Simulation summary

Q: What does PBE+U give for K3FeSi2O7 (P63/mmc)?
A: The cell volume V is 368.7 Å³, the number of formula units Z is 2 and the volume per atom is 14.18 Å³.

Q: What does PBEsol give for VCuI2F (C2/m)?
A: The cell volume V (10 atoms) is 223.5 Å³.

Task: estimate the r2SCAN result for double perovskite Cs2InBiCl6.
Answer: cell volume V (Z = 4) 1451 Å³

Task: estimate the PBEsol result for aluminum indium nitride (AlInN2) (Pmc2_1).
Answer: cell volume V 102.1 Å³ and number of formula units Z 2

Task: estimate the PBEsol result for BiIn3O6 (R3).
Answer: cell volume V (hexagonal axes) 405.6 Å³ and number of formula units Z 3

Task: estimate the r2SCAN result for RbSbCl3F (P1).
Answer: cell volume V 189.1 Å³ and number of formula units Z 1

Task: estimate the r2SCAN+rVV10 result for BeSb2F12 (P1).
Answer: cell volume V (15 atoms) 187.3 Å³

Task: estimate the AM05 result for BaV2O6·H2O (P2_12_12_1).
Answer: cell volume V 671.5 Å³ and number of formula units Z 4

Task: estimate the r2SCAN+SOC result for In2B2P3Sb (R3m).
Answer: cell volume V (hexagonal axes, Z = 3) 483.8 Å³

Task: estimate the r2SCAN result for CsHgHF6 (Cm).
Answer: cell volume V 294.8 Å³ and number of formula units Z 2

Task: estimate the r2SCAN result for indium gallium aluminum antimonide (In2GaAl2Sb5) (R3m).
Answer: cell volume V (hexagonal axes, 30 atoms) 947.2 Å³

Q: What does PBEsol give for CaAg2 intermetallic (P6/mmm)?
A: The cell volume V is 67.65 Å³ and the number of formula units Z is 1.

Q: What does PBEsol give for Cu2WSe5 (C2/m)?
A: The cell volume V is 753.3 Å³ and the number of atoms in the cell is 32.

Task: estimate the SOGGA result for Al5P2As2Sb (I-4m2).
Answer: cell volume V (20 atoms) 457.4 Å³

Task: estimate the PBEsol result for half-Heusler HfNiSi.
Answer: cell volume V (Z = 4) 188.9 Å³

Q: What does optB88-vdW give for MoPd2 intermetallic (Cmcm)?
A: The cell volume V is 181.6 Å³ and the number of atoms in the cell is 12.